Computed values

At the HSE06 + spin-orbit coupling level, La3Au3Bi4 (space group I-43d, no. 220) shows a ratio of electrical conductivity to relaxation time at room temperature without doping of 0.00045 ×10¹⁸ per Ω m s, a ratio of electrical conductivity to relaxation time at 600 K without doping of 0.14 ×10¹⁸ per Ω m s and a ratio of electrical conductivity to relaxation time at 900 K without doping of 1.1 ×10¹⁸ per Ω m s.
According to r2SCAN + spin-orbit coupling, Ba3Sc2S6 (space group I4/mmm, no. 139) has a ratio of electrical conductivity to relaxation time at 900 K without doping of 0.0014 ×10¹⁸ per Ω m s.
At the HSE06 + spin-orbit coupling level, La2ZnSnS5 (space group Cmc21, no. 36) shows a ratio of electrical conductivity to relaxation time at 600 K without doping of 0.00014 ×10¹⁸ per Ω m s and a ratio of electrical conductivity to relaxation time at 900 K without doping of 0.0088 ×10¹⁸ per Ω m s.
At the HSE06 + spin-orbit coupling level, AgAuS (space group P21/m, no. 11) shows a ratio of electrical conductivity to relaxation time at 600 K without doping of 0.0030 ×10¹⁸ per Ω m s and a ratio of electrical conductivity to relaxation time at 900 K without doping of 0.062 ×10¹⁸ per Ω m s.
At the HSE06 + spin-orbit coupling level, BaIrIn4 (space group Pmma, no. 51) shows a conductivity-to-relaxation-time ratio (undoped, a direction, 300 K) of 160 ×10¹⁸ per Ω m s, a conductivity-to-relaxation-time ratio (undoped, a direction, 600 K) of 160 ×10¹⁸ per Ω m s, a conductivity-to-relaxation-time ratio (undoped, a direction, 900 K) of 160 ×10¹⁸ per Ω m s, a σ_bb/τ at zero doping and T = 300 K of 330 ×10¹⁸ per Ω m s, a σ_bb/τ at zero doping and T = 600 K of 330 ×10¹⁸ per Ω m s and a σ_bb/τ at zero doping and T = 900 K of 330 ×10¹⁸ per Ω m s.
At the r2SCAN + spin-orbit coupling level, BaCu4S3 (space group Cmcm) (remark: The undoped crystal's own electrons and holes change the coefficient by 10 μV/K or more up to 10¹⁸ per cm³ at 300 K, up to 10¹⁹ at 600 K and up to 10²⁰ at 900 K, and the second set's often at heavier doping and lower temperature too. Those values, of which some even have their sign reversed, hang on the gap, and on giving electrons and holes the same relaxation time. r2SCAN usually makes a gap too narrow. HSE06 gives these bands a gap of 0.88 eV) shows an undoped electrical conductivity over relaxation time along the c axis at 600 K of 0.61 ×10¹⁸ per Ω m s and an undoped electrical conductivity over relaxation time along the c axis at 900 K of 2.0 ×10¹⁸ per Ω m s.
At the HSE06 + spin-orbit coupling level, Ge2Sb2Te5 (space group Cm, no. 8) shows a relaxation-time-normalized electrical conductivity of the undoped crystal along its most conductive axis at room temperature of 25 ×10¹⁸ per Ω m s, a relaxation-time-normalized electrical conductivity of the undoped crystal along its most conductive axis at 600 K of 40 ×10¹⁸ per Ω m s, a relaxation-time-normalized electrical conductivity of the undoped crystal along its most conductive axis at 900 K of 61 ×10¹⁸ per Ω m s, an undoped conductivity-to-relaxation-time ratio in the second most conductive principal direction at room temperature of 6.0 ×10¹⁸ per Ω m s, an undoped conductivity-to-relaxation-time ratio in the second most conductive principal direction at 600 K of 9.0 ×10¹⁸ per Ω m s and an undoped conductivity-to-relaxation-time ratio in the second most conductive principal direction at 900 K of 13 ×10¹⁸ per Ω m s.
According to HSE06 + spin-orbit coupling, Th2AlH4 (space group I4/mcm) has a conductivity-to-relaxation-time ratio (undoped, a direction, 300 K) of 210 ×10¹⁸ per Ω m s, a conductivity-to-relaxation-time ratio (undoped, a direction, 600 K) of 210 ×10¹⁸ per Ω m s, a conductivity-to-relaxation-time ratio (undoped, a direction, 900 K) of 210 ×10¹⁸ per Ω m s, an undoped electrical conductivity over relaxation time along the c axis at room temperature of 370 ×10¹⁸ per Ω m s, an undoped electrical conductivity over relaxation time along the c axis at 600 K of 370 ×10¹⁸ per Ω m s and an undoped electrical conductivity over relaxation time along the c axis at 900 K of 380 ×10¹⁸ per Ω m s.
According to r2SCAN + spin-orbit coupling, Y2SnTe4 (space group C2/m, no. 12) (remark: The undoped crystal's own electrons and holes change the coefficient by 10 μV/K or more up to 10¹⁸ per cm³ at 600 K and up to 10¹⁹ at 900 K, and the second set's often at heavier doping and lower temperature too. Those values, of which some even have their sign reversed, hang on the gap, and on giving electrons and holes the same relaxation time. r2SCAN usually makes a gap too narrow. HSE06 gives these bands a gap of 0.77 eV) has a relaxation-time-normalized electrical conductivity of the undoped crystal along its most conductive axis at room temperature of 6e-05 ×10¹⁸ per Ω m s, a relaxation-time-normalized electrical conductivity of the undoped crystal along its most conductive axis at 600 K of 0.035 ×10¹⁸ per Ω m s, a relaxation-time-normalized electrical conductivity of the undoped crystal along its most conductive axis at 900 K of 0.38 ×10¹⁸ per Ω m s, an undoped conductivity-to-relaxation-time ratio in the second most conductive principal direction at room temperature of 4e-05 ×10¹⁸ per Ω m s, an undoped conductivity-to-relaxation-time ratio in the second most conductive principal direction at 600 K of 0.029 ×10¹⁸ per Ω m s and an undoped conductivity-to-relaxation-time ratio in the second most conductive principal direction at 900 K of 0.34 ×10¹⁸ per Ω m s.
According to r2SCAN + spin-orbit coupling, Ca3VN3 (space group Cmcm, no. 63) (remark: The undoped crystal's own electrons and holes change the coefficient by 10 μV/K or more up to 10¹⁹ per cm³ at 900 K, and the second set's often at heavier doping and lower temperature too. Those values hang on the gap, and on giving electrons and holes the same relaxation time. r2SCAN usually makes a gap too narrow. HSE06 gives these bands a gap of 1.89 eV) has a conductivity-to-relaxation-time ratio (undoped, a direction, 600 K) of 0.00031 ×10¹⁸ per Ω m s, a conductivity-to-relaxation-time ratio (undoped, a direction, 900 K) of 0.012 ×10¹⁸ per Ω m s, a σ_bb/τ at zero doping and T = 600 K of 0.00030 ×10¹⁸ per Ω m s, a σ_bb/τ at zero doping and T = 900 K of 0.011 ×10¹⁸ per Ω m s, an undoped electrical conductivity over relaxation time along the c axis at 600 K of 0.0017 ×10¹⁸ per Ω m s and an undoped electrical conductivity over relaxation time along the c axis at 900 K of 0.086 ×10¹⁸ per Ω m s.
At the r2SCAN + spin-orbit coupling level, alpha-As2Te3 (space group C2/m) (remark: The undoped crystal's own electrons and holes change the coefficient by 10 μV/K or more up to 10¹⁹ per cm³ at 600 K and up to 10²⁰ at 900 K, and the second set's often at heavier doping and lower temperature too. Those values, of which some even have their sign reversed, hang on the gap, and on giving electrons and holes the same relaxation time. r2SCAN usually makes a gap too narrow. HSE06 gives these bands a gap of 0.58 eV) shows a relaxation-time-normalized electrical conductivity of the undoped crystal along its most conductive axis at room temperature of 0.0022 ×10¹⁸ per Ω m s, a relaxation-time-normalized electrical conductivity of the undoped crystal along its most conductive axis at 600 K of 0.31 ×10¹⁸ per Ω m s, a relaxation-time-normalized electrical conductivity of the undoped crystal along its most conductive axis at 900 K of 2.1 ×10¹⁸ per Ω m s, an undoped conductivity-to-relaxation-time ratio in the second most conductive principal direction at room temperature of 0.0010 ×10¹⁸ per Ω m s, an undoped conductivity-to-relaxation-time ratio in the second most conductive principal direction at 600 K of 0.14 ×10¹⁸ per Ω m s and an undoped conductivity-to-relaxation-time ratio in the second most conductive principal direction at 900 K of 1.0 ×10¹⁸ per Ω m s.
At the HSE06 + spin-orbit coupling level, Cu2ZnIn2S5 (space group Cm, no. 8) shows a ratio of electrical conductivity to relaxation time at 600 K without doping of 5.9e-05 ×10¹⁸ per Ω m s and a ratio of electrical conductivity to relaxation time at 900 K without doping of 0.0043 ×10¹⁸ per Ω m s.
According to r2SCAN + spin-orbit coupling, CaYCuSe3 (space group Cmcm) has a conductivity-to-relaxation-time ratio (undoped, a direction, 600 K) of 3.5e-05 ×10¹⁸ per Ω m s, a conductivity-to-relaxation-time ratio (undoped, a direction, 900 K) of 0.0044 ×10¹⁸ per Ω m s, a σ_bb/τ at zero doping and T = 600 K of 1.2e-05 ×10¹⁸ per Ω m s, a σ_bb/τ at zero doping and T = 900 K of 0.0014 ×10¹⁸ per Ω m s, an undoped electrical conductivity over relaxation time along the c axis at 600 K of 2e-05 ×10¹⁸ per Ω m s and an undoped electrical conductivity over relaxation time along the c axis at 900 K of 0.0021 ×10¹⁸ per Ω m s.
According to HSE06 + spin-orbit coupling, Cs7Au5O2 (space group Immm, no. 71) has a conductivity-to-relaxation-time ratio (undoped, a direction, 900 K) of 0.00033 ×10¹⁸ per Ω m s, a σ_bb/τ at zero doping and T = 900 K of 0.00029 ×10¹⁸ per Ω m s and an undoped electrical conductivity over relaxation time along the c axis at 900 K of 0.00013 ×10¹⁸ per Ω m s.
According to HSE06 + spin-orbit coupling, SrCaZnSbAs (space group Cmc21) has a ratio of electrical conductivity to relaxation time at 600 K without doping of 0.00091 ×10¹⁸ per Ω m s and a ratio of electrical conductivity to relaxation time at 900 K without doping of 0.025 ×10¹⁸ per Ω m s.
At the r2SCAN + spin-orbit coupling level, InTe (space group R-3m, no. 166) (remark: The undoped crystal's own electrons and holes change the coefficient by 10 μV/K or more up to 10¹⁸ per cm³ at 600 K and up to 10¹⁹ at 900 K, and the second set's often at heavier doping and lower temperature too. Those values hang on the gap, and on giving electrons and holes the same relaxation time. r2SCAN usually makes a gap too narrow. HSE06 gives these bands a gap of 0.84 eV) shows a conductivity-to-relaxation-time ratio (undoped, a direction, 300 K) of 2.7e-05 ×10¹⁸ per Ω m s, a conductivity-to-relaxation-time ratio (undoped, a direction, 600 K) of 0.016 ×10¹⁸ per Ω m s, a conductivity-to-relaxation-time ratio (undoped, a direction, 900 K) of 0.17 ×10¹⁸ per Ω m s, an undoped electrical conductivity over relaxation time along the c axis at room temperature of 8.8e-05 ×10¹⁸ per Ω m s, an undoped electrical conductivity over relaxation time along the c axis at 600 K of 0.044 ×10¹⁸ per Ω m s and an undoped electrical conductivity over relaxation time along the c axis at 900 K of 0.44 ×10¹⁸ per Ω m s.
According to r2SCAN + spin-orbit coupling, AlPSe2S2 (space group P222) has a ratio of electrical conductivity to relaxation time at 900 K without doping of 5.6e-05 ×10¹⁸ per Ω m s.
At the r2SCAN + spin-orbit coupling level, LaCoC2 (space group Cc, no. 9) (remark: The undoped crystal's own electrons and holes change the coefficient by 10 μV/K or more up to 10²⁰ per cm³ at 300 K, up to 10²¹ at 600 K and up to 10²¹ at 900 K, and the second set's often at heavier doping and lower temperature too. Those values, of which some even have their sign reversed, hang on the gap, and on giving electrons and holes the same relaxation time. r2SCAN usually makes a gap too narrow. HSE06 gives these bands a gap of 0.31 eV) shows a ratio of electrical conductivity to relaxation time at room temperature without doping of 3.6 ×10¹⁸ per Ω m s, a ratio of electrical conductivity to relaxation time at 600 K without doping of 10 ×10¹⁸ per Ω m s and a ratio of electrical conductivity to relaxation time at 900 K without doping of 17 ×10¹⁸ per Ω m s.
At the HSE06 + spin-orbit coupling level, Cu2Ga2Te3Se (space group C2, no. 5) shows a ratio of electrical conductivity to relaxation time at 600 K without doping of 2.9e-05 ×10¹⁸ per Ω m s and a ratio of electrical conductivity to relaxation time at 900 K without doping of 0.0028 ×10¹⁸ per Ω m s.
At the r2SCAN + spin-orbit coupling level, Ag2CdO4 (space group I41/amd) (remark: The undoped crystal's own electrons and holes change the coefficient by 10 μV/K or more up to 10¹⁸ per cm³ at 600 K and up to 10²⁰ at 900 K, and the second set's often at heavier doping and lower temperature too. Those values, of which some even have their sign reversed, hang on the gap, and on giving electrons and holes the same relaxation time. r2SCAN usually makes a gap too narrow. HSE06 gives these bands a gap of 1.99 eV) shows a ratio of electrical conductivity to relaxation time at 600 K without doping of 0.0087 ×10¹⁸ per Ω m s and a ratio of electrical conductivity to relaxation time at 900 K without doping of 0.21 ×10¹⁸ per Ω m s.
At the HSE06 + spin-orbit coupling level, IrSbSe (space group Pca21) shows a conductivity-to-relaxation-time ratio (undoped, a direction, 900 K) of 0.00068 ×10¹⁸ per Ω m s, a σ_bb/τ at zero doping and T = 900 K of 0.00070 ×10¹⁸ per Ω m s and an undoped electrical conductivity over relaxation time along the c axis at 900 K of 0.00065 ×10¹⁸ per Ω m s.
At the r2SCAN + spin-orbit coupling level, AlSiP3 (space group Pnma, no. 62) (remark: The undoped crystal's own electrons and holes change the coefficient by 10 μV/K or more up to 10¹⁸ per cm³ at 600 K and up to 10¹⁹ at 900 K, and the second set's often at heavier doping and lower temperature too. Those values hang on the gap, and on giving electrons and holes the same relaxation time. r2SCAN usually makes a gap too narrow. HSE06 gives these bands a gap of 0.87 eV) shows an undoped electrical conductivity over relaxation time along the c axis at room temperature of 0.00012 ×10¹⁸ per Ω m s, an undoped electrical conductivity over relaxation time along the c axis at 600 K of 0.050 ×10¹⁸ per Ω m s and an undoped electrical conductivity over relaxation time along the c axis at 900 K of 0.46 ×10¹⁸ per Ω m s.
According to r2SCAN + spin-orbit coupling, AgPSe3 (space group C2/m, no. 12) (remark: The undoped crystal's own electrons and holes change the coefficient by 10 μV/K or more up to 10¹⁹ per cm³ at 900 K, and the second set's often at heavier doping and lower temperature too. Those values hang on the gap, and on giving electrons and holes the same relaxation time. r2SCAN usually makes a gap too narrow. HSE06 gives these bands a gap of 1.53 eV) has a relaxation-time-normalized electrical conductivity of the undoped crystal along its most conductive axis at 600 K of 0.0016 ×10¹⁸ per Ω m s, a relaxation-time-normalized electrical conductivity of the undoped crystal along its most conductive axis at 900 K of 0.072 ×10¹⁸ per Ω m s, an undoped conductivity-to-relaxation-time ratio in the second most conductive principal direction at 600 K of 0.00081 ×10¹⁸ per Ω m s, an undoped conductivity-to-relaxation-time ratio in the second most conductive principal direction at 900 K of 0.033 ×10¹⁸ per Ω m s, a relaxation-time-normalized conductivity at 600 K (undoped, third-highest principal value) of 0.00074 ×10¹⁸ per Ω m s and a relaxation-time-normalized conductivity at 900 K (undoped, third-highest principal value) of 0.032 ×10¹⁸ per Ω m s.
At the HSE06 + spin-orbit coupling level, Bi2O2S (space group I4/mmm, no. 139) shows a ratio of electrical conductivity to relaxation time at 900 K without doping of 0.0093 ×10¹⁸ per Ω m s.